Compound	Symmetry	Case	Functional	Remark	Result
Ag2HgGeTe3S	Cm, No. 8	missing Te atom, 4b site (0.38, 0.27, 0.28), under growth conditions most favorable to the defect	r²SCAN+rVV10 with HSE06 band edges	-	formation energy at the VBM for charge state -2 2.27 eV
tetradymite-type Sb2Te2Se	R-3m, No. 166	Te interstitial, under the most favorable growth conditions for the defect	r²SCAN+rVV10 with HSE06 band edges	-	formation energy at the VBM for charge state -2 3.05 eV
Te2SeO7	Pmn2_1, No. 31	H interstitial, host decomposition products as atomic reservoirs	r²SCAN+rVV10 with HSE06 band edges	further charges may be stable	formation energy at the VBM for charge state +1 -0.88 eV; formation energy at the VBM for charge state -1 3.02 eV
InAsS4	I-4	Si on As's site, in the growth that favours it most	r²SCAN+rVV10 with HSE06 band edges	-	formation energy at the VBM for charge state +1 0.23 eV; formation energy at the VBM for charge state 0 0.62 eV; formation energy at the VBM for charge state -1 1.51 eV
Cu2CdSiSeS3	Cm, No. 8	Al atom occupying a Si lattice site, under the most favorable growth conditions for the defect	r²SCAN with HSE06 band edges	-	formation energy at the VBM for charge state 0 1.44 eV; formation energy at the VBM for charge state -1 1.56 eV
monoclinic sodium antimony disulfide	C2/c, No. 15	Mg atom occupying a Na lattice site, under the most favorable growth conditions for the defect	r²SCAN with HSE06 band edges	further charges may be stable	formation energy at the VBM for charge state +1 -0.24 eV; formation energy at the VBM for charge state -1 2.51 eV
Ba3Al4O9	P-1, No. 2	K atom occupying a Ba lattice site, 2i, frac. coords. 0.3 0.22 0.46, growth conditions minimizing the defect's E_form	r²SCAN with HSE06 band edges	further charges may be stable	formation energy at the VBM for charge state 0 1.30 eV; formation energy at the VBM for charge state -1 2.96 eV
NaCuZrS3	Cmcm, No. 63	Zr on the Cu site, under the most favorable growth conditions for the defect	r²SCAN with HSE06 band edges	-	formation energy at the VBM for charge state +3 -0.17 eV; formation energy at the VBM for charge state +1 1.96 eV
La4N2Se3	C2/c, No. 15	Mn atom occupying a La lattice site, 8f site at (0.16, 0.42, 0.57), most favorable growth conditions for the defect	r²SCAN+rVV10 with HSE06 band edges	further charges may be stable	formation energy at the VBM for charge state -1 3.02 eV
BiSiTe3	R-3, No. 148	As atom occupying a Te lattice site, under the most favorable growth conditions for the defect	r²SCAN+rVV10 with HSE06 band edges	-	formation energy at the VBM for charge state 0 0.87 eV; formation energy at the VBM for charge state -1 0.89 eV
MgBe2S3	Cc	interstitial H, in the growth that favours it most	r²SCAN with HSE06 band edges	-	formation energy at the VBM for charge state +1 -0.08 eV; formation energy at the VBM for charge state 0 3.01 eV; formation energy at the VBM for charge state -1 4.47 eV
AgAlTeSe	I212121	Se on Te's site, in the growth that favours it most	r²SCAN+rVV10 with HSE06 band edges	-	formation energy at the VBM for charge state 0 0.08 eV
Ga3AlO6	R-3, No. 148	F atom occupying an O lattice site, 18f site at (0.01, 0.7, 0.12), most favorable growth conditions for the defect	r²SCAN with HSE06 band edges	-	formation energy at the VBM for charge state +1 -2.98 eV; formation energy at the VBM for charge state 0 2.28 eV
BaSr2MgSi2O8	P-3m1	Li on Mg's site, in the growth that favours it most	r²SCAN with HSE06 band edges	further charges may be stable	formation energy at the VBM for charge state -1 2.52 eV
K4GeSe4	P-43n, No. 218	Al atom occupying a Ge lattice site, Wyckoff position 6c at (0.25, 0.5, 0), growth conditions giving the defect its lowest formation energy	r²SCAN+rVV10 with HSE06 band edges	-	formation energy at the VBM for charge state +1 0.20 eV; formation energy at the VBM for charge state 0 0.71 eV; formation energy at the VBM for charge state -1 1.69 eV
GeSeS	P2_1/c, No. 14	Dy atom occupying a Ge lattice site, under the most favorable growth conditions for the defect	r²SCAN+rVV10 with HSE06 band edges	-	formation energy at the VBM for charge state +3 1.54 eV; formation energy at the VBM for charge state +1 1.56 eV; formation energy at the VBM for charge state 0 2.41 eV; formation energy at the VBM for charge state -1 3.30 eV
marcasite-type FeSe2	Pnnm	O on Se's site, in the growth that favours it most	r²SCAN with HSE06 band edges	further charges may be stable	formation energy at the VBM for charge state +2 2.00 eV; formation energy at the VBM for charge state +1 2.50 eV; formation energy at the VBM for charge state 0 2.99 eV; formation energy at the VBM for charge state -1 3.90 eV; formation energy at the VBM for charge state -2 5.32 eV
AgAuTeSe3	P21/m	Ag vacancy, in the growth that favours it most	r²SCAN+rVV10 with HSE06 band edges	-	formation energy at the VBM for charge state 0 0.66 eV; formation energy at the VBM for charge state -1 0.68 eV
Fe2TiSi	Fm-3m, No. 225	B atom occupying a Si lattice site, under the most favorable growth conditions for the defect	r²SCAN with HSE06 band edges	-	formation energy at the VBM for charge state 0 3.07 eV; formation energy at the VBM for charge state -1 3.07 eV
NdBi2O4I	P4/mmm, No. 123	N atom occupying an O lattice site, under the most favorable growth conditions for the defect	r²SCAN with HSE06 band edges	-	formation energy at the VBM for charge state +2 1.61 eV; formation energy at the VBM for charge state 0 3.39 eV; formation energy at the VBM for charge state -1 4.38 eV
Ca4Nb2O9	P2_1/c, No. 14	Ca interstitial, under the most favorable growth conditions for the defect	r²SCAN with HSE06 band edges	further charges may be stable	formation energy at the VBM for charge state +2 -3.60 eV
BiCuO2	P2_1/m, No. 11	Cu on the Bi site, under the most favorable growth conditions for the defect	r²SCAN+rVV10 with HSE06 band edges	further charges may be stable	formation energy at the VBM for charge state -1 1.98 eV; formation energy at the VBM for charge state -2 3.71 eV
Tb3CuSiSe7	P6_3, No. 173	P atom occupying a Si lattice site, under the most favorable growth conditions for the defect	r²SCAN with HSE06 band edges	-	formation energy at the VBM for charge state +1 -0.59 eV; formation energy at the VBM for charge state 0 1.04 eV; formation energy at the VBM for charge state -1 2.73 eV
cadmium sulfide	P6_3mc, No. 186	S interstitial, under the most favorable growth conditions for the defect	r²SCAN+rVV10 with HSE06 band edges	-	formation energy at the VBM for charge state +2 0.65 eV; formation energy at the VBM for charge state +1 0.91 eV; formation energy at the VBM for charge state 0 1.52 eV; formation energy at the VBM for charge state -2 5.97 eV
scandium vanadate	Cmcm, No. 63	vanadium on the Sc site, under the most favorable growth conditions for the defect	r²SCAN with HSE06 band edges	further charges may be stable	formation energy at the VBM for charge state +2 -4.01 eV; formation energy at the VBM for charge state +1 -2.35 eV; formation energy at the VBM for charge state 0 0.31 eV; formation energy at the VBM for charge state -1 4.00 eV
Ba4B2ON4	Cmce, No. 64	missing B atom, under the most favorable growth conditions for the defect	r²SCAN with HSE06 band edges	-	formation energy at the VBM for charge state +3 -3.00 eV; formation energy at the VBM for charge state +2 -2.77 eV; formation energy at the VBM for charge state +1 -1.34 eV; formation energy at the VBM for charge state 0 1.32 eV; formation energy at the VBM for charge state -1 4.28 eV; formation energy at the VBM for charge state -2 7.63 eV
ZnBeSi2N4	I-4, No. 82	Al atom occupying a Si lattice site, Wyckoff position 2d (0, 0.5, 0.75), growth conditions most favorable for the defect	r²SCAN with HSE06 band edges	further charges may be stable	formation energy at the VBM for charge state 0 2.49 eV; formation energy at the VBM for charge state -1 3.38 eV
cubic yttrium oxide	-	Na interstitial, under the most favorable growth conditions for the defect	r²SCAN with HSE06 band edges	-	formation energy at the VBM for charge state +1 -2.31 eV
M'-lutetium tantalate	P2/c, No. 13	Mg atom occupying a Lu lattice site, under the most favorable growth conditions for the defect	r²SCAN with HSE06 band edges	further charges may be stable	formation energy at the VBM for charge state +1 2.57 eV; formation energy at the VBM for charge state 0 2.28 eV; formation energy at the VBM for charge state -1 3.16 eV
KAg5S3	P-62c, No. 190	H interstitial, under the most favorable growth conditions for the defect	r²SCAN with HSE06 band edges	-	formation energy at the VBM for charge state +1 0.44 eV; formation energy at the VBM for charge state 0 1.62 eV; formation energy at the VBM for charge state -1 3.08 eV
GaAl3N4	Cm	Al on Ga's site, in the growth that favours it most	r²SCAN with HSE06 band edges	Its formation energy is below zero at every Fermi level, so either the crystal takes up this defect in bulk, or a competing phase that would limit it isn't listed	formation energy at the VBM for charge state 0 -0.11 eV
magnesium tetraphosphide	P2_1/c, No. 14	O atom occupying a P lattice site, 4e position (0.25, 0.21, 0.75), grown under conditions most conducive to this defect	r²SCAN with HSE06 band edges	-	formation energy at the VBM for charge state +1 1.99 eV; formation energy at the VBM for charge state -1 3.22 eV